{"compound": "Ta5W3", "space_group": "R32", "method": "vdW-DF-cx", "remark": "doubtful: it includes the strain energy of another functional's geometry", "ΔH_mix from the Pm-3n end members Ta and W [meV per atom]": 7.808}